GeSiC2 in R3m, +2% biaxial strain in the (0001) plane by PBEsol (remark: doubtful) → lattice thermal conductivity along the c axis at 300 K 101.9 W/(m K)
AlBN2 in R3m, -1% uniaxial strain along [0001] by PBEsol (remark: doubtful) → lattice thermal conductivity along the c axis at 300 K 39.45 W/(m K)
KNO3 in R3m, at 8 GPa by PBEsol (remark: doubtful) → lattice thermal conductivity along the c axis at 300 K 1.695 W/(m K); vs experiment: KNO3 (Pnma) at ambient pressure: thermal conductivity = 2.1 W/(m K) (273 K, sample pressed at 8000 atm)
TlInS2-II in R-3m by PBEsol (remark: doubtful) → lattice thermal conductivity along the c axis at 300 K 1.059 W/(m K)
NaInO2 in R-3m by PBEsol (remark: doubtful) → lattice thermal conductivity along the c axis at 300 K 4.706 W/(m K)